L21-Ni2TiAl was studied in DFT (LDA), where its unit cell volume equals 192.5 Å³ and its number of formula units Z equals 4.

monoclinic SnTaNbS4O2 in Cm was studied in SevenNet-0 (machine-learned potential), where its unit cell volume equals 369.5 Å³ and its number of atoms in the cell equals 18.

Within SevenNet-0 (machine-learned potential), tetragonal ordered Hg0.2Zn0.8Te in I-4m2 is found to have a unit cell volume (20 atoms) of 617.3 Å³.

Within PET-OMat-S (machine-learned potential), zinc-blende cadmium sulfide in F-43m is found to have a unit cell volume (Z = 4) of 209.2 Å³ and a volume per atom of 26.15 Å³.

alpha-cristobalite SiO2 in P41212 was studied in MACE-MPA-0 (machine-learned potential), where its unit cell volume (12 atoms) equals 186.1 Å³ and its volume per atom equals 15.51 Å³.

Within r²SCAN+rVV10, Ge34Sb5 in P-1 is found to have a unit cell volume of 1881 Å³, a number of formula units Z of 2 and a volume per atom of 24.12 Å³.

Within r²SCAN+rVV10, Co3Cu2Al8 in Cmmm is found to have a unit cell volume (Z = 2) of 364.4 Å³ and a volume per atom of 14.02 Å³.

Within DFT-r2SCAN, monoclinic TaAu5 in C2/m is found to have a unit cell volume (Z = 2) of 211.7 Å³.